Task: estimate the PBEsol+DMFT result for the (100) face of BCCoZr [P4/nmm, no. 129] (5.0 Å film).
Answer: Sommerfeld parameter γ 10.112 mJ/(mol K²)

Task: estimate the PBEsol+DMFT result for AuNi₂Pd₉ [P4/mmm, no. 123] (at 3 GPa).
Answer: Sommerfeld parameter γ 48.95 mJ/(mol K²)

Task: estimate the PBEsol+DMFT result for AgSnTi [F4̄3m, no. 216] (remark: not the ground state).
Answer: Sommerfeld parameter γ 13.206 mJ/(mol K²)

Q: What does PBEsol+DMFT give for Ti3Pt2Au [P4/mmm]?
A: The Sommerfeld parameter γ is 23.718 mJ/(mol K²).